Computed values

[DFT (r2SCAN)] Rh5Nb4Mg (P4/mmm, #123): E_hull = 34 meV/atom, crystal binding energy relative to isolated atoms = 5.93 eV per atom, density of states at the Fermi level = 0.79 per eV per atom, band-structure Sommerfeld coefficient γ_band = 18.7 mJ/(mol K²), calculated density = 9.76 g/cm3
[DFT (r2SCAN)] Sn7Cr8La21C12 (R3m, #160): E_hull = 0.0 meV/atom, crystal binding energy relative to isolated atoms = 5.20 eV per atom, density of states at the Fermi level = 0.18 per eV per atom, band-structure Sommerfeld coefficient γ_band = 20.6 mJ/(mol K²), calculated density = 6.17 g/cm3, heat of formation with spin-orbit effects included = -0.523 eV per atom
[DFT (r2SCAN)] VBaSeS2 (Amm2, #38): E_hull = 54 meV/atom, crystal binding energy relative to isolated atoms = 4.60 eV per atom, density of states at the Fermi level = 0.42 per eV per atom, band-structure Sommerfeld coefficient γ_band = 4.95 mJ/(mol K²), calculated density = 4.69 g/cm3
[DFT (r2SCAN)] Pt3Ni4Fe (C2/m, #12): E_hull = 80 meV/atom, crystal binding energy relative to isolated atoms = 5.16 eV per atom, density of states at the Fermi level = 0.71 per eV per atom, band-structure Sommerfeld coefficient γ_band = 13.36 mJ/(mol K²), calculated density = 14.13 g/cm3, heat of formation with spin-orbit effects included = -0.112 eV per atom
[DFT (r2SCAN)] Ag2Au9Zn4 (P-3m1): E_hull = 64 meV/atom, crystal binding energy relative to isolated atoms = 2.93 eV per atom, density of states at the Fermi level = 0.28 per eV per atom, band-structure Sommerfeld coefficient γ_band = 10.1 mJ/(mol K²), calculated density = 14.21 g/cm3, heat of formation with spin-orbit effects included = -0.102 eV per atom
[DFT (r2SCAN)] NiSrGeSi2 (I4mm, #107): E_hull = 58 meV/atom, crystal binding energy relative to isolated atoms = 4.38 eV per atom, density of states at the Fermi level = 0.32 per eV per atom, band-structure Sommerfeld coefficient γ_band = 3.75 mJ/(mol K²), calculated density = 5.17 g/cm3
[r2SCAN+rVV10] AlTa2Te4 (P21/c): E_hull = 0.0 meV/atom, crystal binding energy relative to isolated atoms = 4.82 eV per atom, density of states at the Fermi level = 0.41 per eV per atom, band-structure Sommerfeld coefficient γ_band = 6.86 mJ/(mol K²), calculated density = 8.07 g/cm3, heat of formation with spin-orbit effects included = -0.463 eV per atom
[DFT (r2SCAN)] AuTi3O (Pm-3m, #221): E_hull = 0.0 meV/atom, crystal binding energy relative to isolated atoms = 5.48 eV per atom, density of states at the Fermi level = 0.65 per eV per atom, band-structure Sommerfeld coefficient γ_band = 7.65 mJ/(mol K²), calculated density = 8.50 g/cm3, heat of formation with spin-orbit effects included = -1.441 eV per atom
[DFT (r2SCAN)] Ti5Ga2N3 (R-3m, #166): E_hull = 13 meV/atom, crystal binding energy relative to isolated atoms = 5.79 eV per atom, density of states at the Fermi level = 0.56 per eV per atom, band-structure Sommerfeld coefficient γ_band = 13.3 mJ/(mol K²), calculated density = 5.72 g/cm3
[DFT (r2SCAN)] Ni9Mg2Sr (R-3m, #166): E_hull = 33 meV/atom, crystal binding energy relative to isolated atoms = 3.98 eV per atom, density of states at the Fermi level = 0.78 per eV per atom, band-structure Sommerfeld coefficient γ_band = 22.0 mJ/(mol K²), calculated density = 6.85 g/cm3
[DFT (r2SCAN)] PtNi3 (Pmm2, #25): E_hull = 81 meV/atom, crystal binding energy relative to isolated atoms = 4.92 eV per atom, density of states at the Fermi level = 1.19 per eV per atom, band-structure Sommerfeld coefficient γ_band = 11.24 mJ/(mol K²), calculated density = 12.84 g/cm3, heat of formation with spin-orbit effects included = -0.009 eV per atom
[DFT (r2SCAN)] In8Mg15Ba6 (Fm-3m, #225): E_hull = 94 meV/atom, crystal binding energy relative to isolated atoms = 2.20 eV per atom, density of states at the Fermi level = 0.50 per eV per atom, band-structure Sommerfeld coefficient γ_band = 34.2 mJ/(mol K²), calculated density = 3.92 g/cm3
[DFT (r2SCAN)] GaZnPt (Cm, #8): E_hull = 43 meV/atom, crystal binding energy relative to isolated atoms = 3.86 eV per atom, density of states at the Fermi level = 0.35 per eV per atom, band-structure Sommerfeld coefficient γ_band = 2.46 mJ/(mol K²), calculated density = 10.87 g/cm3, heat of formation with spin-orbit effects included = -0.508 eV per atom
[DFT (r2SCAN)] In6Au4Rb (P-6m2, #187): E_hull = 4 meV/atom, crystal binding energy relative to isolated atoms = 2.95 eV per atom, density of states at the Fermi level = 0.32 per eV per atom, band-structure Sommerfeld coefficient γ_band = 8.1 mJ/(mol K²), calculated density = 9.99 g/cm3, heat of formation with spin-orbit effects included = -0.333 eV per atom
[r2SCAN+U+rVV10] CrInRb2I6 (I4/m, #87): E_hull = 45 meV/atom, density of states at the Fermi level = 0.10 per eV per atom, band-structure Sommerfeld coefficient γ_band = 2.3 mJ/(mol K²), calculated density = 4.62 g/cm3, heat of formation with spin-orbit effects included = -0.990 eV per atom
[r2SCAN+rVV10] In3HoDy2Te6 (C2/m, #12) (remark: 4f levels left out): E_hull = 20 meV/atom, density of states at the Fermi level = 0.017 per eV per atom, band-structure Sommerfeld coefficient γ_band = 0.5 mJ/(mol K²), calculated density = 6.72 g/cm3, heat of formation with spin-orbit effects included = -1.118 eV per atom
[DFT (r2SCAN)] Rh2UB2C (I4/mmm, #139): E_hull = 0.0 meV/atom, crystal binding energy relative to isolated atoms = 6.62 eV per atom, density of states at the Fermi level = 0.27 per eV per atom, band-structure Sommerfeld coefficient γ_band = 3.84 mJ/(mol K²), calculated density = 10.73 g/cm3, heat of formation with spin-orbit effects included = -0.567 eV per atom
[DFT (r2SCAN)] ZnAuCe (Pnma, #62): E_hull = 0.0 meV/atom, crystal binding energy relative to isolated atoms = 3.64 eV per atom, density of states at the Fermi level = 0.58 per eV per atom, band-structure Sommerfeld coefficient γ_band = 4.08 mJ/(mol K²), calculated density = 10.15 g/cm3, heat of formation with spin-orbit effects included = -0.705 eV per atom
[DFT (r2SCAN)] YMg4Au2 (P42/mnm): E_hull = 44 meV/atom, crystal binding energy relative to isolated atoms = 3.06 eV per atom, density of states at the Fermi level = 0.60 per eV per atom, band-structure Sommerfeld coefficient γ_band = 9.94 mJ/(mol K²), calculated density = 6.41 g/cm3, heat of formation with spin-orbit effects included = -0.540 eV per atom
[DFT (r2SCAN)] Ga3Zn5Mg2 (Ibam, #72): E_hull = 60 meV/atom, crystal binding energy relative to isolated atoms = 1.97 eV per atom, density of states at the Fermi level = 0.20 per eV per atom, band-structure Sommerfeld coefficient γ_band = 4.7 mJ/(mol K²), calculated density = 5.67 g/cm3
[DFT (r2SCAN)] Ga4Ni2Y3 (C2/m, #12): E_hull = 26 meV/atom, crystal binding energy relative to isolated atoms = 4.35 eV per atom, density of states at the Fermi level = 0.44 per eV per atom, band-structure Sommerfeld coefficient γ_band = 9.27 mJ/(mol K²), calculated density = 6.45 g/cm3
[DFT (r2SCAN)] Al3PdNi2 (P4/mmm, #123): E_hull = 22 meV/atom, crystal binding energy relative to isolated atoms = 4.77 eV per atom, density of states at the Fermi level = 0.35 per eV per atom, band-structure Sommerfeld coefficient γ_band = 5.04 mJ/(mol K²), calculated density = 6.71 g/cm3
[DFT (r2SCAN)] ordered Ga0.2Al0.8 (I4/mmm, #139): E_hull = 37 meV/atom, crystal binding energy relative to isolated atoms = 3.40 eV per atom, density of states at the Fermi level = 0.38 per eV per atom, band-structure Sommerfeld coefficient γ_band = 0.90 mJ/(mol K²), calculated density = 3.65 g/cm3
[DFT (r2SCAN)] FeTi8Si2 (Immm, #71): E_hull = 99 meV/atom, crystal binding energy relative to isolated atoms = 5.01 eV per atom, density of states at the Fermi level = 0.80 per eV per atom, band-structure Sommerfeld coefficient γ_band = 20.9 mJ/(mol K²), calculated density = 4.84 g/cm3
[DFT (r2SCAN)] Ga5PdIr4 (P4/mmm, #123): E_hull = 23 meV/atom, crystal binding energy relative to isolated atoms = 5.14 eV per atom, density of states at the Fermi level = 0.21 per eV per atom, band-structure Sommerfeld coefficient γ_band = 4.8 mJ/(mol K²), calculated density = 14.49 g/cm3, heat of formation with spin-orbit effects included = -0.439 eV per atom
[DFT (r2SCAN)] Sc2PtZn3 (Fmmm): E_hull = 44 meV/atom, crystal binding energy relative to isolated atoms = 3.69 eV per atom, density of states at the Fermi level = 0.46 per eV per atom, band-structure Sommerfeld coefficient γ_band = 6.48 mJ/(mol K²), calculated density = 7.88 g/cm3, heat of formation with spin-orbit effects included = -0.663 eV per atom
[DFT (r2SCAN)] AlCo5 (P-62m, #189): E_hull = 104 meV/atom, crystal binding energy relative to isolated atoms = 4.61 eV per atom, density of states at the Fermi level = 0.53 per eV per atom, band-structure Sommerfeld coefficient γ_band = 7.50 mJ/(mol K²), calculated density = 8.03 g/cm3
[r2SCAN+rVV10] La5S6 (C2/m, #12): E_hull = 62 meV/atom, crystal binding energy relative to isolated atoms = 6.04 eV per atom, density of states at the Fermi level = 0.47 per eV per atom, band-structure Sommerfeld coefficient γ_band = 12.2 mJ/(mol K²), calculated density = 4.89 g/cm3
[DFT (r2SCAN)] Lu3BC3 (Cmcm, #63): E_hull = 0.0 meV/atom, crystal binding energy relative to isolated atoms = 6.64 eV per atom, density of states at the Fermi level = 0.11 per eV per atom, band-structure Sommerfeld coefficient γ_band = 1.75 mJ/(mol K²), calculated density = 9.81 g/cm3
[DFT (r2SCAN)] GaIr4La2Ge3 (P-4m2, #115): E_hull = 0.0 meV/atom, crystal binding energy relative to isolated atoms = 5.95 eV per atom, density of states at the Fermi level = 0.60 per eV per atom, band-structure Sommerfeld coefficient γ_band = 14.2 mJ/(mol K²), calculated density = 11.85 g/cm3, heat of formation with spin-orbit effects included = -0.859 eV per atom
[DFT (r2SCAN)] Au3Pt2Y (Imm2, #44): E_hull = 7 meV/atom, crystal binding energy relative to isolated atoms = 4.94 eV per atom, density of states at the Fermi level = 0.26 per eV per atom, band-structure Sommerfeld coefficient γ_band = 3.72 mJ/(mol K²), calculated density = 15.95 g/cm3, heat of formation with spin-orbit effects included = -0.638 eV per atom
[r2SCAN+rVV10] La3CTe2 (C2/c, #15): E_hull = 90 meV/atom, crystal binding energy relative to isolated atoms = 5.49 eV per atom, density of states at the Fermi level = 0.43 per eV per atom, band-structure Sommerfeld coefficient γ_band = 6.12 mJ/(mol K²), calculated density = 6.38 g/cm3, heat of formation with spin-orbit effects included = -1.251 eV per atom